Calculated properties

formula	space group	case	method	result	lab value
trigonal HfZrCS	P-3m1	-	r2SCAN	energy above hull 1 meV/atom; cohesive energy 7.18 eV/atom; states at Fermi level 0.16 per eV per atom; unenhanced Sommerfeld coefficient 1.52 mJ/(mol K²); density 8.58 g/cm³; formation energy with spin-orbit coupling -1.519 eV/atom	-
tetragonal Fe2B	I4/mcm	at 4 GPa	PBEsol+DMFT	electronic heat capacity coefficient γ 41.07 mJ/(mol K²)	Fe2B (I4/mcm) at ambient pressure: Sommerfeld coefficient = 10.641 mJ/(mol K²)